DFT results

- FeMoF6 [P2/c], (110) surface plane: r²SCAN+U surface energy γ 0.62 J m-2